Calculated properties

compound  symmetry  system  functional  remark  result
NbS₂Br₂  P1̄, triclinic  -  r²SCAN+D3(BJ)  -  lowest optical phonon at the zone centre (negative if imaginary) 71.45 cm⁻¹
NiZnP  I4/mmm, tetragonal  -  PET-OMat-S (machine-learned potential)  -  lowest optical phonon at the zone centre (negative if imaginary) 110.3 cm⁻¹
Pb₃SnIr₂  Pn3̄m, cubic  [001]–[110] shear strain: +4.5%  PBEsol  -  lowest optical phonon at the zone centre (negative if imaginary) 43.82 cm⁻¹
CdGa4Bi4Te  R3m  +1.5% biaxial strain in the (11-20) plane  r²SCAN  -  lowest optical phonon at the zone centre (negative if imaginary) 22.70 cm⁻¹
RuSrTeO₆  P312, trigonal  -  r²SCAN  -  lowest optical phonon at the zone centre (negative if imaginary) 123.2 cm⁻¹
CoRbO₂  P6₃/mmc, hexagonal  -  r²SCAN  -  lowest optical phonon at the zone centre (negative if imaginary) 75.72 cm⁻¹
Ga₂Ir₂YMg  P3̄m1, trigonal  -1% equibiaxial strain in (0001)  HSE06  -  lowest optical phonon at the zone centre (negative if imaginary) 83.17 cm⁻¹
Al₂Bi₂BaO₇  R32, rhombohedral  -1.5% equibiaxial strain in (0001)  r²SCAN  -  lowest optical phonon at the zone centre (negative if imaginary) 34.82 cm⁻¹
PtZnGe4N4  P42/mcm  -  r²SCAN  -  lowest optical phonon at the zone centre (negative if imaginary) -94.60 cm⁻¹; mean electronic relative permittivity 4.572; long-wavelength refractive index (mean over directions) 2.138
Hf₂N₂S  Immm, orthorhombic  -  PBEsol  -  lowest optical phonon at the zone centre (negative if imaginary) 93.79 cm⁻¹
PbZrCaSrO₆  R3, rhombohedral  uniaxial strain ∥ [11̄00]: -0.8%  PBEsol  -  lowest optical phonon at the zone centre (negative if imaginary) 107.6 cm⁻¹; mean electronic relative permittivity 5.050; long-wavelength refractive index (mean over directions) 2.247
SnLi₂K₂Te₄  C222, orthorhombic  -  r²SCAN  -  lowest optical phonon at the zone centre (negative if imaginary) 34.20 cm⁻¹; mean electronic relative permittivity 5.067; long-wavelength refractive index (mean over directions) 2.251
Al₄Ga₃InLa₂  Amm2, orthorhombic  uniaxial strain ∥ [001]: -1.6%  SevenNet-l3i5 (machine-learned potential)  -  lowest optical phonon at the zone centre (negative if imaginary) 32.23 cm⁻¹
AlGaCaSe₂S₂  P2₁, monoclinic  +1.6% equibiaxial strain in (010)  PBEsol  -  lowest optical phonon at the zone centre (negative if imaginary) 18.11 cm⁻¹
Sr3Fe2O5  Immm  -  PBEsol  doubtful  lowest optical phonon at the zone centre (negative if imaginary) 94.63 cm⁻¹
ordered AlAs₀.₄Sb₀.₆  R3m, rhombohedral  same cell size and shape as Ga₅As₂Sb₃  PBEsol  -  lowest optical phonon at the zone centre (negative if imaginary) 38.34 cm⁻¹